Simulation summary

* TiCuAl2 (space group P-6m2): EAM (force field) single-crystal elastic constant C44 21.27 GPa, Hill-averaged Poisson ratio 0.351, aggregate compressional wave velocity V$_{P}$ 5.357 km/s, S-wave velocity of the polycrystalline material 2.566 km/s, Debye characteristic temperature from elastic data 341.0 K
* BNO4 (space group I-4): PET-OMAD-S (machine-learned potential) single-crystal elastic constant C44 125.3 GPa, Hill-averaged Poisson ratio 0.165, aggregate compressional wave velocity V$_{P}$ 9.317 km/s, S-wave velocity of the polycrystalline material 5.904 km/s, Debye characteristic temperature from elastic data 963.3 K
* Ag$_{3}$Sn (space group Pm-3m): PBEsol single-crystal elastic constant C44 33.11 GPa, Hill-averaged Poisson ratio 0.380, aggregate compressional wave velocity V$_{P}$ 3.662 km/s, S-wave velocity of the polycrystalline material 1.611 km/s, Debye characteristic temperature from elastic data 205.9 K
* TaRuGe (space group P4/nmm): PET-MAD-S 1.6 (machine-learned potential) single-crystal elastic constant C44 91.12 GPa, Hill-averaged Poisson ratio 0.273, aggregate compressional wave velocity V$_{P}$ 5.003 km/s, S-wave velocity of the polycrystalline material 2.797 km/s, Debye characteristic temperature from elastic data 367.7 K
* TiCuAl (space group I4mm): MACE-MPA-0 (machine-learned potential) single-crystal elastic constant C44 99.43 GPa, Hill-averaged Poisson ratio 0.281, aggregate compressional wave velocity V$_{P}$ 6.373 km/s, S-wave velocity of the polycrystalline material 3.515 km/s, Debye characteristic temperature from elastic data 479.6 K
* palladium monosulfide (space group P4$_{2}$/mmc): PBEsol single-crystal elastic constant C44 12.71 GPa, Hill-averaged Poisson ratio 0.417, aggregate compressional wave velocity V$_{P}$ 4.770 km/s, S-wave velocity of the polycrystalline material 1.796 km/s, Debye characteristic temperature from elastic data 229.9 K
* InB$_{3}$P$_{4}$ (space group P-4m2): PET-OMAD-S (machine-learned potential) single-crystal elastic constant C44 80.73 GPa, Hill-averaged Poisson ratio 0.256, empirical-model Hv 11.09 GPa, aggregate compressional wave velocity V$_{P}$ 7.529 km/s, S-wave velocity of the polycrystalline material 4.314 km/s, Debye characteristic temperature from elastic data 588.4 K
* AlBAs$_{2}$ (space group R3m), -2.25% isotropic strain within the (0001) plane: PBEsol single-crystal elastic constant C44 46.10 GPa, strain-induced change in total energy 11.74 meV/atom, avg. in-plane stress (+ = tension) -4.681 GPa, Hill-averaged Poisson ratio 0.264, aggregate compressional wave velocity V$_{P}$ 6.302 km/s, S-wave velocity of the polycrystalline material 3.567 km/s
* zincblende gallium monophosphide, under an applied pressure of 8 GPa: PBEsol single-crystal elastic constant C44 72.60 GPa, Hill-averaged Poisson ratio 0.298, aggregate compressional wave velocity V$_{P}$ 6.536 km/s, S-wave velocity of the polycrystalline material 3.506 km/s, Debye characteristic temperature from elastic data 440.3 K [lab value: GaP (F-43m) at ambient pressure: C44 70.33 GPa (single crystal, 300 K), Poisson's ratio 0.31 (single crystal), longitudinal speed of sound 6.33 km/s, transverse speed of sound 3.75 km/s; GaP (zincblende, F-43m) at ambient pressure: Debye temperature 468 K]
* InI (space group P63/mmc): MACE-MPA-0 (machine-learned potential) (remark: doubtful: it relaxed to a cell whose proportions differ from the given one's by over 8%) single-crystal elastic constant C44 11.12 GPa, Hill-averaged Poisson ratio 0.340
* Li (space group Im-3m): PBEsol single-crystal elastic constant C44 10.70 GPa, Hill-averaged Poisson ratio 0.360 [lab value: C44 8.8 GPa (bcc, 298 K), Poisson's ratio 0.359 (bcc)]
* BiSbSe$_{2}$Te (space group R3m): PET-OMAD-S+D3(BJ) (machine-learned potential) single-crystal elastic constant C44 40.60 GPa
* InGa2PBi2 (space group I-4m2): PET-OMat-S (machine-learned potential) single-crystal elastic constant C44 22.95 GPa, Hill-averaged Poisson ratio 0.316, aggregate compressional wave velocity V$_{P}$ 3.118 km/s, S-wave velocity of the polycrystalline material 1.619 km/s, Debye characteristic temperature from elastic data 171.8 K
* Heusler ScCu$_{2}$Ga (space group Fm-3m): PBEsol single-crystal elastic constant C44 64.86 GPa, Hill-averaged Poisson ratio 0.339, aggregate compressional wave velocity V$_{P}$ 5.010 km/s, S-wave velocity of the polycrystalline material 2.475 km/s, Debye characteristic temperature from elastic data 341.6 K
* HgZn$_{2}$Se$_{2}$Te (space group P3m1): PET-OMAD-S (machine-learned potential) single-crystal elastic constant C44 17.76 GPa, Hill-averaged Poisson ratio 0.331, aggregate compressional wave velocity V$_{P}$ 3.492 km/s, S-wave velocity of the polycrystalline material 1.754 km/s, Debye characteristic temperature from elastic data 197.0 K
* GaAl2P2As (space group I-4m2): GFN1-xTB (tight binding) single-crystal elastic constant C44 45.06 GPa, Hill-averaged Poisson ratio 0.282, empirical-model Hv 5.248 GPa, aggregate compressional wave velocity V$_{P}$ 5.883 km/s, S-wave velocity of the polycrystalline material 3.241 km/s, Debye characteristic temperature from elastic data 385.0 K
* GaInN$_{2}$ (space group I-42d): PET-OMAD-S (machine-learned potential) single-crystal elastic constant C44 102.7 GPa, Hill-averaged Poisson ratio 0.296, empirical-model Hv 10.90 GPa, aggregate compressional wave velocity V$_{P}$ 6.124 km/s, S-wave velocity of the polycrystalline material 3.298 km/s, Debye characteristic temperature from elastic data 462.6 K
* Ba$_{2}$CaN$_{2}$ (space group I4/mmm): PET-OMat-S (machine-learned potential) single-crystal elastic constant C44 17.28 GPa, Hill-averaged Poisson ratio 0.297, aggregate compressional wave velocity V$_{P}$ 3.882 km/s, S-wave velocity of the polycrystalline material 2.085 km/s, Debye characteristic temperature from elastic data 231.6 K
* AuAg$_{2}$Pd (space group P-6m2): PET-OMat-S (machine-learned potential) single-crystal elastic constant C44 25.58 GPa, Hill-averaged Poisson ratio 0.376, aggregate compressional wave velocity V$_{P}$ 3.541 km/s, S-wave velocity of the polycrystalline material 1.579 km/s, Debye characteristic temperature from elastic data 205.7 K
* SnSi$_{2}$ (space group P3m1): PBEsol single-crystal elastic constant C44 38.03 GPa, Hill-averaged Poisson ratio 0.252, empirical-model Hv 6.138 GPa, aggregate compressional wave velocity V$_{P}$ 5.572 km/s, S-wave velocity of the polycrystalline material 3.209 km/s, Debye characteristic temperature from elastic data 365.2 K